At the r2SCAN+rVV10 level, Rb2NaYBr6 (P21/c) shows a cell volume V of 672.6 Å³ and a number of formula units Z of 2.

According to r²SCAN, FeNiSb6 (Pn-3) has a unit cell volume of 752.6 Å³ and a number of atoms in the cell of 32.